Simulation summary

According to r²SCAN, Zr4Ni4Sn3Sb [P-43m] has a total magnetic moment of 0.00 μB/formula unit.